When Co2Ni4AlGe5 in No. 139 is calculated with PET-OMat-S (machine-learned potential), the volume is 12.6 Å^3/atom.
When Pd6Ag2S in No. 225 is calculated with r2SCAN meta-GGA, the volume is 16.0 Å^3/atom.